DFT results

* C14H15NO4 (C2/c): r2SCAN+rVV10 occupation n_2p per C atom 2.7, occupied C 2p band center relative to the valence band maximum -4.26 eV, occupation n_1s per H atom 0.6, occupied H 1s band center relative to the valence band maximum -5.84 eV, occupation n_2p per O atom 4.7, occupied O 2p band center relative to the valence band maximum -3.16 eV
* Ir2CrTiB2 (P-62m): DFT-r2SCAN occupation n_2p per B atom 2.7, occupied B 2p band center relative to the Fermi level -5.21 eV
* GdCeO2S (P3m1): DFT-r2SCAN occupation n_5d per Ce atom 1.3, occupied Ce 5d band center relative to the valence band maximum -5.04 eV, occupation n_4f per Ce atom 1.2, occupied Ce 4f band center relative to the valence band maximum -0.59 eV, occupation n_5d per Gd atom 1.3, occupied Gd 5d band center relative to the valence band maximum -4.92 eV
* Al2LaCaSi2 (P-3m1): DFT-r2SCAN occupation n_5d per La atom 2.2, occupied La 5d band center relative to the Fermi level -2.10 eV, occupation n_4f per La atom 0.1, occupied La 4f band center relative to the Fermi level -1.83 eV, occupation n_3p per Al atom 2.3, occupied Al 3p band center relative to the Fermi level -3.40 eV